Calculated properties

| formula | space group | case | observed | theory | remark | result |
|---|---|---|---|---|---|---|
| ordered Ga₀.₂Al₀.₈P | Imm2 | gallium vacancy defect | - | r2SCAN with HSE06 band edges | further charges may be stable | unpaired electron number in the q = +3 state 0.00; unpaired electron number in the q = +1 state 0.00; unpaired electron number in the q = -1 state 2; unpaired electron number in the q = -2 state 1; unpaired electron number in the q = -3 state 0.00 |
| O5 Ta2(110) surface | Pmmn | O-terminated, with TaO beneath, from the bulk band edges | O5 Ta2 (phase not stated): surface electron affinity = 3.3 eV | r2SCAN | - | CBM depth below vacuum 4.1 eV |